First-principles data

| Crystal | Symmetry | Case | Method | Remark | Calculated minimum direct energy gap [eV] | measured |
|---|---|---|---|---|---|---|
| BaHOI | P6₃mc, no. 186 | at 1.5 GPa | GW (G0W0 from r²SCAN) | - | 6.247 | - |
| BeHgSn₂As₄ | I-42m, no. 121 | - | DFT (r2SCAN) | doubtful: the gap is so narrow that the bands may be crossed or inverted | 0.109 | - |
| Al6P5As | P3m1 | at 1.5 GPa | DFT (PBEsol) | - | 2.096 | - |
| β-gallia | C2/m, no. 12 | -0.8% uniaxial strain along [100] | GLLB-SC | - | 4.575 | unstrained Ga2O3 (β, monoclinic, C2/m): smallest direct gap 4.76 eV |